Computed values

formula; space group; method; result
SnAlV4; No. 65; r2SCAN + spin-orbit coupling; "MAE per unit volume 0.069 MJ/m³; magnetocrystalline anisotropy energy 0.0099 meV per magnetic atom"
GaPtNi6; No. 187; r2SCAN + spin-orbit coupling; "MAE per unit volume -1.41 MJ/m³; magnetocrystalline anisotropy energy -0.12 meV per magnetic atom; spin-only saturation magnetization μ₀M_s 0.46 T"